r2SCAN+rVV10 shifted to the HSE06 gap run on BaSnS2 (space group P21/m, No. 11) finished: zero-frequency electronic refractive index = 2.79, high-frequency dielectric constant = 7.76, refractive index at a wavelength of 589 nm = 2.94, static electronic birefringence = 0.221, refractive-index anisotropy at 589 nm = 0.555, threshold energy for direct absorption of 1 per micrometer = 1.38 eV
r²SCAN run on TaRh2Pd (space group P4/mmm, No. 123) finished: partial DOS of Ta 5d states at EF per eV and Ta atom = 0.18, partial DOS of Rh 4d states at EF per eV and Rh atom = 1.09, partial DOS of Pd 4d states at EF per eV and Pd atom = 0.70
r2SCAN+rVV10 run on C16H10O10Zn2 (space group P-1, No. 2) finished: stiffness matrix element C44 = 15.7 GPa, stiffness matrix element C55 = 26.2 GPa, stiffness matrix element C66 = 14.2 GPa, stiffness matrix element C14 = -4.3 GPa, stiffness matrix element C15 = 11.8 GPa, stiffness matrix element C16 = -7.5 GPa
r2SCAN+U+rVV10 run on Mn5FeO12 (space group C2/m, No. 12) finished: net spin moment = 0.9 μB/atom
r²SCAN run on Ba3YB24 (space group P4/mmm, No. 123) finished: imaginary part of the dielectric constant due to interband transitions at 3 eV = 5.8, imaginary part of the dielectric constant due to interband transitions at 5 eV = 8.6
r²SCAN run on BaAl2Ge2O8 feldspar, small hole polaron finished: trapping energy = 0.93 eV, energy level above the valence band maximum = 2.35 eV, lattice distortion energy = 1.42 eV, migration barrier = 0.29 eV
r²SCAN run on Al2O3/Sr3Be interface (remark: a learned potential made the glass; this method failed a lab check: effective work function on HfO₂) finished: effective workfunction Φ_eff = 3.199 eV
r²SCAN run on Ag4MnGe2S7 (space group Cc) finished: Pugh ratio (K/G) = 3.67, longitudinal elastic wave velocity (vl) = 4.06 km s⁻¹, vt = 1.81 km s⁻¹, vm = 2.05 km s⁻¹, T_Debye = 217 K, glass limit of κ_lat = 0.54 W/(m K)
r²SCAN run on Ta3Ru12Ga10Ge (space group Amm2, No. 38) finished: mass density = 11.44 g/cm³, energy relative to competing phases = 22 meV per atom, total density of states (TDOS) at EF = 0.20 per eV per atom
LDA (VWN) run on SiC (silicon carbide) (space group P-6m2, No. 187), uniaxial strain ∥ [11-20]: +1% finished: calculated minimum direct band gap = 1.897 eV; vs measured: unstrained SiC (3C, F-43m): smallest direct gap = 6.0 eV (298 K)
SG4 run on L12 Pd3Sn, under biaxial strain of -0.75% in the (111) plane (remark: without LO-TO splitting) finished: maximum zone-center phonon frequency (no LO-TO splitting) = 217 cm⁻¹
r2SCAN+DMFT at 600 K with a fixed double counting run on MnTi3N4 (space group Pm-3m, No. 221), double counting: fixed, bands: r2scan, kelvin: 600 finished: smaller of the magnetic-ion shares of the valence and conduction band edge states in DMFT, taken as 0 when no gap exists or a wide band sets it = 0.00 %
r²SCAN run on Sr2CuAu4Si3 (space group P-4m2) finished: zz component of the Sr electric-field-gradient tensor in its principal axis system = -0.82 ×10²¹ V/m², asymmetry parameter of the electric field gradient at Sr = 0.40, Sr quadrupolar coupling magnitude = 6.07 MHz, highest Sr NQR frequency = 0.998 MHz, zz component of the Cu electric-field-gradient tensor in its principal axis system = 3.47 ×10²¹ V/m², asymmetry parameter of the electric field gradient at Cu = 0.00
r²SCAN run on BaAgZnSn2 (space group I-4m2, No. 119) finished: small-sphere absorption in water over the 400–700 nm range = 13 μm²/μm³, small-sphere absorption in water over the 700–1350 nm range = 7.3 μm²/μm³
PET-OMat-S (machine-learned potential) run on SrRh4P3 (space group P4/mmm, No. 123) finished: E_form = -0.9 eV per atom
HSE run on CsMnSe2 (space group C2/c) finished: calculated Eg^dir = 1.11 eV
r²SCAN run on Mo5CuAl2 (space group P-4m2, No. 115) finished: density of states within about 0.4 eV of the Fermi energy = 0.580 states/eV per atom
HSE run on KCa2BiCl8 (space group P2/m, No. 10) finished: calculated bandgap = 4.6 eV
r2SCAN+U run on RaNiF4 (space group Cmc21, No. 36) finished: VB1–VB2 splitting in the spin channel of the VBM = 0.00 eV
r²SCAN run on CuAuIn (space group Imma, No. 74) finished: zz component of the Cu electric-field-gradient tensor in its principal axis system = -5.75 ×10²¹ V/m², asymmetry parameter of the electric field gradient at Cu = 0.31, Cu quadrupolar coupling magnitude = 30.6 MHz, highest Cu NQR frequency = 15.5 MHz, zz component of the In electric-field-gradient tensor in its principal axis system = -1.85 ×10²¹ V/m²
r2SCAN+rVV10 run on K2TbErSe4 (space group P2/m, No. 10) (remark: 4f levels left out) finished: formation energy relative to the convex hull = 0.0 meV per atom, mass density = 5.29 g/cm³
DD-RSH-CAM+SOC run on ordered MgSe0.25Te0.75 (space group I-42m, No. 121), under biaxial strain of -0.8% in the (001) plane finished: calculated minimum direct band gap = 3.429 eV
r2SCAN+U run on BaCu2O4 (space group Cmmm, No. 65) finished: calculated Eg^dir = 1.52 eV
r²SCAN run on NbRu5Si4 (space group P4/mmm) finished: mean atoms-in-molecules (AIM) charge on Nb = 1.03 e, mean atoms-in-molecules (AIM) charge on Ru = -0.86 e, mean atoms-in-molecules (AIM) charge on Si = 0.82 e
r²SCAN run on NbPt6Ag (space group P4/mmm, No. 123) finished: zz component of the Nb electric-field-gradient tensor in its principal axis system = -1.14 ×10²¹ V/m², asymmetry parameter of the electric field gradient at Nb = 0.00, Nb quadrupolar coupling magnitude = 8.81 MHz, highest Nb NQR frequency = 1.47 MHz, zz component of the Ag electric-field-gradient tensor in its principal axis system = 3.22 ×10²¹ V/m², asymmetry parameter of the electric field gradient at Ag = 0.00
r²SCAN run on NbO2F (space group Cc) finished: E_form = -3.1 eV per atom
r2SCAN+U run on Na2Ni(SO4)2·4H2O (space group P21/c) finished: elastic shear modulus = 22.9 GPa, Young modulus = 57.6 GPa, Poisson's ratio (μ) = 0.26, mass density = 2.53 g/cm³, B = 39.8 GPa, universal anisotropy index (5G_V/GR + KV/KR − 6) = 0.30; vs measured: density = 2.43 g/cm³ (nickelblödite)
r²SCAN run on Mg3ZnN (space group Pm-3m) finished: density of states within about 0.4 eV of the Fermi energy = 0.287 states/eV per atom
HSE run on NaNiP3O9 (space group R3, No. 146) finished: maximum magnitude of the atomic-sphere moment μ(Ni) = 1.75 μ_B
r²SCAN run on MgRh2Zn8 (space group C2/m) finished: partial DOS of Rh 4d states at EF per eV and Rh atom = 0.40, partial DOS of Zn 3d states at EF per eV and Zn atom = 0.007
r²SCAN run on Ca5MnP4 (space group Cm) finished: magnetic transition temperature (MFA) = 237 K, asymptotic Curie temperature = -257 K, magnon bandwidth = 26 meV, spin-wave velocity vsw (maximum) = 16 km s⁻¹, lowest magnon velocity = 0.61 km s⁻¹
r²SCAN run on RaAmTa2O7 (space group Immm, No. 71) finished: highest spin moment in any atom-centred sphere = 6.13 μ_B